| Crystal | Symmetry | Method | Bayesian error estimate for the CO adsorption energy (BEEF-vdW) [eV] |
|---|---|---|---|
| Al2LaPt2(103) surface | #139 | the study of adsorption in BEEF-vdW (on RPBE's structures) | 0.16 |